Computed values

Calculations on Zr2CBi2 (R-3m) with r2SCAN+rVV10 yield an average Bader volume of Zr of 14.3 Å3, an average Bader volume of C of 15.2 Å3 and an average Bader volume of Bi of 34.6 Å3.

Calculations on Fr3CuCl5 (I4/mcm) with r2SCAN+rVV10 yield an average Bader volume of Fr of 42.1 Å3, an average Bader volume of Cu of 12.3 Å3 and an average Bader volume of Cl of 33.7 Å3.

Calculations on Sr4BiSe2 (Cmcm) with r2SCAN+rVV10 yield an average Bader volume of Sr of 22.6 Å3, an average Bader volume of Bi of 63.7 Å3 and an average Bader volume of Se of 42.8 Å3.

Calculations on SrCr2O7 (P42/nmc) with r2SCAN meta-GGA yield an average Bader volume of Sr of 17.0 Å3, an average Bader volume of Cr of 7.2 Å3 and an average Bader volume of O of 16.8 Å3.

With r2SCAN+U, we obtain for CrVF5 (C2/c) an average Bader volume of Cr of 10.3 Å3, an average Bader volume of V of 7.9 Å3 and an average Bader volume of F of 14.6 Å3.

With r2SCAN+rVV10, we obtain for Rb3Sc3HfSe8 (R-3m) an average Bader volume of Rb of 27.8 Å3, an average Bader volume of Sc of 10.8 Å3, an average Bader volume of Hf of 13.4 Å3 and an average Bader volume of Se of 35.5 Å3.

With r2SCAN+rVV10, we obtain for BaAgCdCl6 (C2) an average Bader volume of Ag of 16.8 Å3, an average Bader volume of Ba of 28.2 Å3, an average Bader volume of Cd of 15.9 Å3 and an average Bader volume of Cl of 32.2 Å3.

With r2SCAN meta-GGA, we obtain for Zr3Ir2PtAl3 (P-62m) an average Bader volume of Zr of 13.5 Å3, an average Bader volume of Ir of 30.0 Å3, an average Bader volume of Pt of 32.1 Å3 and an average Bader volume of Al of 8.2 Å3.

Calculations on Ni2HfSb (P63/mmc) with r2SCAN meta-GGA yield an average Bader volume of Ni of 13.9 Å3, an average Bader volume of Hf of 13.7 Å3 and an average Bader volume of Sb of 20.9 Å3.

With r2SCAN meta-GGA, we obtain for Y6PdSe3S2 (C2/m) an average Bader volume of Y of 15.8 Å3, an average Bader volume of Pd of 33.1 Å3, an average Bader volume of Se of 31.7 Å3 and an average Bader volume of S of 27.7 Å3.

Calculations on CaPdGaGe2 (I4mm) with r2SCAN meta-GGA yield an average Bader volume of Ca of 14.6 Å3, an average Bader volume of Pd of 22.7 Å3, an average Bader volume of Ga of 19.4 Å3 and an average Bader volume of Ge of 21.1 Å3.

With r2SCAN meta-GGA, we obtain for CuP2 (C2/c) an average Bader volume of Cu of 12.8 Å3 and an average Bader volume of P of 17.5 Å3.

Calculations on PtAs2 (Pnnm) with r2SCAN meta-GGA yield an average Bader volume of Pt of 19.6 Å3 and an average Bader volume of As of 18.2 Å3.

Calculations on NbMnPt6 (P4/mmm) with r2SCAN meta-GGA yield an average Bader volume of Nb of 11.3 Å3, an average Bader volume of Mn of 10.0 Å3 and an average Bader volume of Pt of 16.9 Å3.

With r2SCAN+U, we obtain for Cu3CdTi4O12 (Im-3) an average Bader volume of Cu of 9.5 Å3, an average Bader volume of Cd of 13.1 Å3, an average Bader volume of Ti of 6.7 Å3 and an average Bader volume of O of 11.2 Å3.

Calculations on TiPtGa2 (P4/mmm) with r2SCAN meta-GGA yield an average Bader volume of Ti of 10.1 Å3, an average Bader volume of Pt of 21.6 Å3 and an average Bader volume of Ga of 14.3 Å3.